DFT results

[r2SCAN + spin-orbit coupling] Cu3TaSe2S2 in Cmm2, holes: Seebeck coefficient at 900 K and a carrier concentration of 1e+18 cm⁻³ = 747 μV K⁻¹, Seebeck coefficient at 900 K and a carrier concentration of 1e+19 cm⁻³ = 549 μV K⁻¹, Seebeck coefficient at 900 K and a carrier concentration of 1e+20 cm⁻³ = 354 μV K⁻¹, Seebeck coefficient at 900 K and a carrier concentration of 1e+21 cm⁻³ = 174 μV K⁻¹
[r2SCAN] HfTeO5 in C2/c, absolute temperature 300 K: size of cubic forces relative to harmonic forces in per cent for classical thermal motion = 12, percent of heat-carrying phonon scattering due to four-phonon processes = 6, percent of lattice heat conduction due to interband phonon tunneling = 4
[r2SCAN] LiYb2YSeS3 in Pnma: density = 5.83 g/cc, decomposition energy (negative if stable) = 14 meV/atom, cohesive energy (E_coh) = 4.88 eV/atom, electronic DOS g(EF) = 0.29 per eV per atom
[r2SCAN+rVV10] SrHg2Cl6 in C2/m: formation energy = -1.45 eV/atom